{"formula": "tetragonal Ti₂CuAl", "sg": "#123", "xc": "HSE03", "remark": "without LO-TO splitting", "highest-frequency Γ mode without LO–TO splitting [1/cm]": 349}